First-principles data

Crystal & Space group & Case & Functional & Energy of hydrolysis to HCl [eV per H₂O] \\
\hline
Cs2MgCl4 & Pnma & anion: Cl & r2SCAN+rVV10 & 0.25 \\